crystal  space group  system  experimental value  theory  remark  formation energy per atom [eV per atom]
In3GaAs2Sb2  Pm  -  -  HSE06  doubtful: it includes the strain energy of another functional's geometry  -0.24
K2LaPaSe4  P2/m  -  -  r2SCAN+rVV10  -  -1.81
Cs2Cd5Te6  P-4m2  -  -  HSEsol  -  -0.66
LaInS2  P63/mmc  -  -  r2SCAN+rVV10  -  -1.61
Cs2CoO3  Cmce  -  -  r2SCAN+U  -  -1.40
Au2Sc2SeS3  Cm  -  -  r2SCAN  -  -1.23
Sc6As2PSe3  C2/m  -  -  AM05  -  -1.63
HgSnS2  P63mc  -  -  LDA  -  -0.31
Ni0.625Zn0.375O  Fm-3m  configurationally random alloy  -  r2SCAN+U  -  -1.37
SrPb2F6  Immm  -  -  r2SCAN+rVV10  -  -3.15
Sr3AsP2  P-62m  -  -  r2SCAN  -  -1.25
rhombohedral lanthanum aluminum oxide  -  -  formation enthalpy = -3588 kJ/mol for La2Al2O6 (298 K)  r2SCAN+rVV10  -  -3.69
hessite (disilver telluride)  -  -  formation enthalpy = -37.2 kJ/mol (298 K)  r2SCAN+rVV10  -  -0.08
Y2Ag2In  P4/mbm  -  -  r2SCAN  -  -0.44
PbInNpBr6  P-31c  -  -  r2SCAN+rVV10  -  -1.32
C20H20Cl2N4PtS4  P-1  -  -  r2SCAN+rVV10  -  -0.10
Hf5MoCu2  I4/mmm  -  -  MACE-MPA-0 (machine-learned potential)  -  -0.04
CsSb2S4  P-1  -  -  r2SCAN+rVV10  -  -0.65
Ru2NiCu2Al5  Cm  -  -  SevenNet-l3i5 (machine-learned potential)  -  -0.42
Nb5W4Cr  P4/mmm  -  -  N12  -  -0.01
HfPt2S3Se3  Cm  -  -  rVV10  -  -0.71
niobium(IV) sulfide  P-6m2  -  NbS2 (phase not stated): formation enthalpy = -356 kJ/mol (298.15 K)  r2SCAN+rVV10  -  -1.20
Ge4As3PSe4  P1  -  -  rVV10  -  -0.08
K2PbI2F2  I4/mmm  -  -  r2SCAN+rVV10  -  -2.00
hafnium germanate  Pmn21  -  -  r2SCAN+D3(BJ)  doubtful: it includes the strain energy of another functional's geometry  -2.76
Ti2NbAl5  I4/mmm  -  -  RPA@r2SCAN  -  -0.40
InGa3Al3As7  R3m  -  -  PBEsol  -  -0.34
Cs2Ga2SeTe3  C2  -  -  LDA  -  -0.74
PdPt3Sn4  Pm  -  -  PBEsol  -  -0.56
CaPdPtGe2  I-4m2  -  -  r2SCAN+SOC  -  -0.76
ZnTi2O2(PO4)2  Fdd2  -  -  r2SCAN  -  -2.62
HfNbMo2N4  P-3m1  P-3m1 order with 33% unlike pairs  -  PBEsol  -  -0.96